Calculated properties

the Y-Ag-Cd compound Y2Ag2Cd3 (No. 12) was studied in DFT (PBEsol), where its cell volume V (Z = 2) equals 306.3 Å³.
Within r2SCAN+D3(BJ), Mo3TiS7Te (Pm) is found to have a cell volume V (12 atoms) of 227.8 Å³ and a volume per atom of 18.98 Å³.
Within r2SCAN+rVV10, LiNa2SbSe3 (No. 198) is found to have a cell volume V (28 atoms) of 679.3 Å³.
sodium iron sulfide (Na5FeS4) (No. 11) was studied in r2SCAN meta-GGA, where its cell volume V (Z = 2) equals 442.0 Å³.
Ga5As3Te3 (Pmm2) was studied in r2SCAN+rVV10, where its cell volume V (Z = 1) equals 288.5 Å³ and its volume per atom equals 26.23 Å³.
Within r2SCAN meta-GGA, the Mg-Pt-Al compound Mg2Pt3Al2 (No. 166) is found to have a cell volume V (hexagonal axes, Z = 3) of 342.9 Å³.
BTe (P-3m1) was studied in PBEsol+D3(BJ), where its cell volume V (4 atoms) equals 76.91 Å³.
Within Stillinger-Weber (force field), Hg7S2Se2Te3 (No. 160) is found to have a cell volume V (hexagonal axes) of 1235 Å³ and a number of formula units Z of 3.
Within r2SCAN meta-GGA, sodium manganese vanadium bromide (Na2MnVBr6) (No. 146) is found to have a cell volume V (hexagonal axes, 30 atoms) of 798.6 Å³.
Within r2SCANh, AuLi16S32Tl15Zn16 (No. 1) is found to have a cell volume V of 1688 Å³ and a number of formula units Z of 1.
Ge5PbSi4 (No. 44) was studied in DFT (PBEsol), where its cell volume V equals 459.8 Å³ and its number of formula units Z equals 2.
Sr6TaO8 (Fm-3m) was studied in MS-PBEl, where its cell volume V (Z = 4) equals 1091 Å³.
L12 Cu3Pd (No. 221) was studied in MEAM (force field), where its cell volume V equals 48.19 Å³ and its number of atoms in the cell equals 4.
Within PET-OMat-S (machine-learned potential), In2BN2P (Imm2) is found to have a cell volume V (Z = 2) of 174.3 Å³ and a volume per atom of 14.53 Å³.
KBBF (BBe2F2KO3) (No. 155) was studied in SevenNet-l3i5 (machine-learned potential), where its cell volume V (hexagonal axes) equals 335.7 Å³, its number of atoms in the cell equals 27 and its volume per atom equals 12.43 Å³.
tungsten vanadium oxide (WV3O8) (No. 65) was studied in r2SCAN meta-GGA, where its cell volume V (24 atoms) equals 248.4 Å³.